tetragonal Ca2Fe3RhAs4 [P4_2/mcm] by DFT-PBEsol => mass density 6.67 g/cm^3, energy above the convex hull of competing phases -16 meV atom⁻¹, N(EF) 0.46 per eV per atom
Fe3Ga2Sn [P-6m2] by DFT (r2SCAN) => mean atomic volume 16.0 Å3/atom
trigonal RbCsPdC2 [P3m1] by DFT (r2SCAN) => mean atomic volume 28.2 Å3/atom
Sm2GeO5 [C2/c] by hybrid DFT (HSE06) (remark: 4f levels left out) => calculated smallest valence-to-conduction band separation at the same k-point 5.71 eV
hexagonal Nb4AlC2S [P-6m2] by DFT (r2SCAN) => optical reflectivity R at 450 nm 51 %, optical reflectivity R at 550 nm 44 %, optical reflectivity R at 633 nm 54 %, optical reflectivity R at 650 nm 56 %
orthorhombic InGaS3 [Cmc2_1], S vacancy (VS), site 4a at 0 0.06 0.71 by hybrid DFT (HSE06) (remark: further charges may be stable) => E(2+/0) - E_VBM 1.69 eV, E_CBM - E(2+/0) 1.08 eV, E(0/2-) - E_VBM 2.61 eV, E_CBM - E(0/2-) 0.16 eV
Pd4Ni4Si3Ge [I4mm] by DFT (r2SCAN) => lowest Γ-point phonon frequency excluding acoustic modes (imaginary reported as negative) 90.85 1/cm
cubic BaLaPt4 [F-43m] by DFT (r2SCAN) => density of states within about 0.2 eV of the Fermi energy 0.658 states/eV per atom, isotropically averaged Drude plasma energy 4.154 eV, ρ0λ averaged over transport directions 12.38 10⁻¹⁶ Ω m²
monoclinic Ge3AsP2 [C2/m] by r2SCAN+rVV10 => single-crystal elastic constant C44 27.1 GPa, single-crystal elastic constant C55 20.7 GPa, single-crystal elastic constant C66 36.1 GPa, single-crystal elastic constant C15 17.1 GPa, single-crystal elastic constant C25 9.6 GPa, single-crystal elastic constant C35 21.9 GPa
orthorhombic Na2Se3 [Pnma], Sb atom occupying a Se lattice site (SbSe), site 4c at 0.38 0.25 0.2 by r2SCAN with HSE06 band edges => emission linewidth at 300 K for hole capture by the -1 charge state 0.30 eV
tetragonal Nb10CrRe [I4/mmm] by DFT (r2SCAN) => lowest Γ-point phonon frequency excluding acoustic modes (imaginary reported as negative) 69.45 1/cm
monoclinic Y2Rh2Cu [C2/c] by DFT (r2SCAN) => volume-normalized absorption cross section of a small nanosphere in water (400–700 nm) 14 μm²/μm³, volume-normalized absorption cross section of a small nanosphere in water (700–1350 nm) 5.2 μm²/μm³
tetragonal Cs3Ag2Cl2Br3 [I4/mmm], +1% uniaxial strain along [110] by rev-vdW-DF2 => mean atomic volume 37.6 Å3/atom
hexagonal SrAgAs [P-62m] by DFT (r2SCAN) => Fermi-level density of states 0.005 per eV per atom
orthorhombic La3InS6 [P2_12_12] by DFT (r2SCAN) (remark: signs depend on the cell's orientation) => piezoelectric coefficient d14 -4.1 pC/N, piezoelectric coefficient d25 -3.3 pC/N, piezoelectric coefficient d36 -11.5 pC/N
cubic Sr2PtPd [Fm-3m], on the lattice of Ca2PtPd by TPSS => calculated bandgap 0.00 eV
NiPd6Pt [P4/mmm] by DFT (r2SCAN) => maximum ρλ over the transport axes 9.40 ×10⁻¹⁶ Ω m², current spin polarisation P 3 %
aluminum (111) on top of Cu3Sn (100), fit 2 by r2SCAN+rVV10 => ideal work of separation 2.27 J/m2, closest atomic contact across the interface 2.58 Å, work function difference (Al minus Cu3Sn) -0.685 eV
trigonal ZnO [P3m1], at 300 K by DFT (r2SCAN) => 3rd-order/2nd-order force ratio in percent for thermal displacements with classical statistics 23, percentage share of four-phonon interactions in the scattering of heat-conducting phonons 14, wave-like tunneling share of κL in percent 2
triclinic Li2ZnW2O8 [P-1] by DFT (r2SCAN) => electric field gradient Vzz at Li 0.045 ×10²¹ V/m², Li-site field-gradient asymmetry parameter 0.94, magnitude of e²qQ/h at the Li site 0.044 MHz, highest zero-field quadrupole resonance frequency of the Li nuclei 0.025 MHz, electric field gradient Vzz at Zn -3.50 ×10²¹ V/m², Zn-site field-gradient asymmetry parameter 0.68
tetragonal Ag2FeBr4 [I-42m] by r2SCAN+U+rVV10 => magnetization M 0.00 μ_B/atom
monoclinic ordered GeTe0.5S0.5 [P2_1/m] by DFT (r2SCAN) => mh* (3° from a*) 0.11 m_0, hole effective mass along b 0.18 m_0, mh* (3° from c) 0.54 m_0
monoclinic CaAgO2 [C2/m] by DFT (r2SCAN) => plasma frequency ωp 0.33 eV, square root of the mean-square Fermi velocity 1.86 ×10⁵ m/s, electrical resistivity times electron MFP 916 ×10⁻¹⁶ Ω m², minimum plasma energy ħω_p 0.22 eV, ωp,max 0.41 eV, figure of merit ρλ along the optimal transport axis 644 ×10⁻¹⁶ Ω m²
Mg3Si2O5(OH)4 [P31m], holes by r2SCAN+SOC => Seebeck coefficient at 300 K and a carrier concentration of 1e+18 cm⁻³ 754 μV K⁻¹, Seebeck coefficient at 300 K and a carrier concentration of 1e+19 cm⁻³ 555 μV K⁻¹, Seebeck coefficient at 300 K and a carrier concentration of 1e+20 cm⁻³ 358 μV K⁻¹, Seebeck coefficient at 300 K and a carrier concentration of 1e+21 cm⁻³ 165 μV K⁻¹
rhombohedral Tm6ReO12(0001) surface [R-3], terminated by 3 O over 3 O and 3 Tm by DFT (r2SCAN) => workfunction 3.94 eV
Mg6Ag2Zn [P-3m1] by DFT (r2SCAN) (remark: metallic, and in good metals electrons carry most of the heat) => bulk modulus divided by modulus of rigidity 2.26, speed of sound (longitudinal) 4.57 km/s, S-wave velocity VS 2.41 km/s, average speed of sound 2.70 km/s, θD 300 K, minimum phonon thermal conductivity 0.73 W m⁻¹ K⁻¹
Ca5V3O13 [P63/m] by DFT (r2SCAN) => hole effective mass in the ab plane 12 m_0, hole effective mass along the c axis 7.7 m_0
monoclinic CaYV2O6 [Pc] by r2SCAN+U => formation energy per atom -3.12 eV/atom
rhombohedral Y8Si3SeS4 [R-3m] by DFT (r2SCAN) => Y 4d PDOS at EF (states/eV/Y atom) 0.34, Si 3p PDOS at EF (states/eV/Si atom) 0.12, Se 4p PDOS at EF (states/eV/Se atom) 0.047, S 3p PDOS at EF (states/eV/S atom) 0.048
cubic BaMgNiH4 [P2_13] by DFT (r2SCAN) => single-crystal elastic constant C11 87.4 GPa, single-crystal elastic constant C12 31.7 GPa, single-crystal elastic constant C44 31.8 GPa
titanium disilicide contact to aluminum nitride (0001) by r2SCAN with HSE06 band edges (remark: this method failed its lab check) => Schottky barrier Φn 2.43 eV, Schottky barrier Φp 3.18 eV
monoclinic NaV2Br6 [C2/m] by r2SCAN+U+rVV10 => real permittivity ε′ at 633 nm 4.0, ε2 at 633 nm 0.55